{"formula": "TiBeB", "sg": "#194", "case": "(10-14) surface", "xc": "DFT (r2SCAN)", "surface energy [J/m^2]": 2.84}
{"formula": "LiBaAlF6", "sg": "#14", "case": "(1 0 -2) surface", "xc": "DFT (r2SCAN)", "surface energy [J/m^2]": 0.55}
{"formula": "TaNb4Fe4Si4", "sg": "#87", "case": "(1 1 0) surface", "xc": "DFT (r2SCAN)", "surface energy [J/m^2]": 2.59}
{"formula": "TiTa2C3", "sg": "Immm", "case": "(103) surface, ending in TiTa2C3 over TiTa2C3", "xc": "DFT (r2SCAN)", "surface energy [J/m^2]": 1.79}
{"formula": "Sr2SiO3Cl2", "sg": "#87", "case": "(1 1 0) surface, terminated by a half layer of Cl, with 2 O beneath", "xc": "DFT (r2SCAN)", "surface energy [J/m^2]": 0.55}
{"formula": "Ba2Bi", "sg": "#139", "case": "(1 1 0) surface", "xc": "r²SCAN+rVV10", "surface energy [J/m^2]": 0.57}
{"formula": "Sr5Al2As6", "sg": "#55", "case": "(0 4 1) surface, Al-terminated, with As beneath", "xc": "r²SCAN+rVV10", "surface energy [J/m^2]": 0.80}
{"formula": "TiReB", "sg": "#63", "case": "(1 5 0) surface", "xc": "DFT (r2SCAN)", "surface energy [J/m^2]": 3.43}
{"formula": "MgB4O7", "sg": "#63", "case": "(2 1 0) surface, terminated by BO (out of B3O6), with BO, B2O5 (out of B3O6) and Mg beneath", "xc": "DFT (r2SCAN)", "surface energy [J/m^2]": 0.92}
{"formula": "Sc2Mn3Ru", "sg": "#12", "case": "(1 1 0) surface, terminated by a half layer of Mn, with Sc beneath", "xc": "DFT (r2SCAN)", "surface energy [J/m^2]": 1.87}
{"formula": "Cs2MnBr6", "sg": "#225", "case": "(1 1 0) surface, 11.2 Å thin film", "xc": "PET-OMat-S (machine-learned potential)", "surface energy [J/m^2]": 0.06}
{"formula": "Li2MgH4", "sg": "Cmmm", "case": "(110) surface", "xc": "r²SCAN+rVV10", "remark": "may be polar", "surface energy [J/m^2]": 1.32}
{"formula": "Fe8Sn", "sg": "R-3", "case": "(0001) surface", "xc": "DFT (r2SCAN)", "surface energy [J/m^2]": 2.22}
{"formula": "MnFeGe2", "sg": "#4", "case": "(0 1 0) surface", "xc": "DFT (r2SCAN)", "surface energy [J/m^2]": 0.99}
{"formula": "Ca6La6ScGa6Al6Hf6SbO48", "sg": "#1", "case": "(0 1 0) surface", "xc": "DFT (r2SCAN)", "surface energy [J/m^2]": 1.33}
{"formula": "CdZn2S2Se", "sg": "#160", "case": "(11-20) surface, 5.9 Å thin film", "xc": "PET-MAD-S 1.6 (machine-learned potential)", "surface energy [J/m^2]": 0.39}
{"formula": "Tl4Al3Si3O12F", "sg": "#218", "case": "(1 1 1) surface", "xc": "DFT (r2SCAN)", "surface energy [J/m^2]": 1.02}
{"formula": "Y2Mg", "sg": "#63", "case": "(0 1 0) surface, Mg-terminated, with Y beneath", "xc": "DFT (r2SCAN)", "surface energy [J/m^2]": 0.96}
{"formula": "AgAlO2", "sg": "Pna21", "case": "(210) surface", "xc": "DFT (r2SCAN)", "remark": "may be polar", "surface energy [J/m^2]": 1.32}
{"formula": "TaPd2Zn", "sg": "#123", "case": "(1 1 0) surface, 8.0 Å thin film", "xc": "hybrid DFT (HSE06)", "remark": "doubtful: it includes the strain energy of another functional's geometry", "surface energy [J/m^2]": 1.96}
{"formula": "CrTi3S6", "sg": "#148", "case": "(0001) surface, terminated by a half layer of Cr, with 3 S beneath", "xc": "DFT (r2SCAN)", "surface energy [J/m^2]": 0.64}
{"formula": "MgHg2Te3", "sg": "Cc", "case": "(010) surface", "xc": "DFT (r2SCAN)", "surface energy [J/m^2]": 0.20}
{"formula": "K2NiF4-type Ca2GeO4", "case": "(1 1 2) surface", "xc": "DFT (r2SCAN)", "surface energy [J/m^2]": 1.22}
{"formula": "NaAlTe2", "sg": "#140", "case": "(1 1 0) surface", "xc": "r²SCAN+rVV10", "surface energy [J/m^2]": 0.26}